TiSiC2 in P3m1 was studied in MACE-MPA-0+D3(BJ) (machine-learned potential), where its cell volume V (Z = 1) equals 45.38 Å³ and its volume per atom equals 11.35 Å³. SnGe3AsS2Cl in Pm was studied in rev-vdW-DF2, where its cell volume V equals 188.7 Å³ and its number of atoms in the cell equals 8. Mg3PN in R-3c was studied in r2SCAN, where its cell volume V (hexagonal axes) equals 431.7 Å³ and its number of formula units Z equals 6. ScZr4N5 in I4/m was studied in r2SCAN, where its cell volume V equals 238.2 Å³ and its number of atoms in the cell equals 20. Within HSE06, MgLa2SiO6 in R-3 is found to have a cell volume V (hexagonal axes, 30 atoms) of 329.2 Å³. Within PBE, HfZr3O8 in P-42m is found to have a cell volume V of 137.6 Å³ and a number of formula units Z of 1. Ba2CuZr3F20 in P1 was studied in r2SCAN, where its cell volume V (Z = 1) equals 386.4 Å³ and its volume per atom equals 14.86 Å³. Within PBEsol+D3(BJ)-ATM, rutile MgF2 in P4_2/mnm is found to have a cell volume V (Z = 2) of 64.93 Å³ and a volume per atom of 10.82 Å³. Ba5Ca4Y4Mn4O21 in I4/m was studied in r2SCAN+U, where its cell volume V (Z = 2) equals 1078 Å³. BeO in P4_2/mnm was studied in r2SCAN+rVV10, where its cell volume V (Z = 4) equals 56.80 Å³ and its volume per atom equals 7.100 Å³. Within r2SCAN+D4, rock-salt CdO is found to have a cell volume V of 104.5 Å³, a number of formula units Z of 4 and a volume per atom of 13.07 Å³. In4GaP5 in I-4 was studied in HSE06, where its cell volume V equals 489.9 Å³ and its number of formula units Z equals 2.